Calculated properties

GaP, doped with 10^18.3 cm⁻³ Mg, grown at 900 °C with anion share 0.6 by HSE (33% exact exchange) defect and phase energies in mass action => dopant chemical potential relative to saturation 0.0864 eV
Ge, doped with 10^17.7 cm⁻³ Tl, grown at 450 °C by VASP (PBEsol with hybrid band edges) => dopant chemical potential relative to saturation 0.572 eV
magnesium-doped 4H-SiC with a doping concentration of 10^19.3 cm⁻³, grown at 1950 °C, an anion share of 1 and a hydrogen pressure of 10^−1 bar by HSE06 defect energies in mass action (remark: hydrogen from H2 or its compound with the anion, whichever gives it the lower chemical potential) => dopant chemical potential relative to saturation 1.73 eV
10^20.7 cm⁻³ Mg-doped CuAlO2 from growth at 1100 °C, Cu share 1 and anion share 0.8 by VASP (PBEsol with hybrid band edges) => dopant chemical potential relative to saturation -0.0328 eV